Computed values

With r²SCAN, we obtain for hexagonal CoEuOSe (space group P6$_3$mc, no. 186) a magnetisation of 0.62 T and a spin polarisation at Fermi level of 100 %.
With r²SCAN, we obtain for monoclinic Am$_3$SbO$_3$ (space group C2/m, no. 12) a magnetisation of 1.51 T and a spin polarisation at Fermi level of 91 %.
With r²SCAN, we obtain for tetragonal SnRhCrO$_6$ (space group P4$_2$nm, no. 102) a magnetisation of 0.12 T and a spin polarisation at Fermi level of 100 %.
With r²SCAN, we obtain for cubic GaCuPtMn (space group F-43m, no. 216) a magnetisation of 0.85 T and a spin polarisation at Fermi level of -15 %.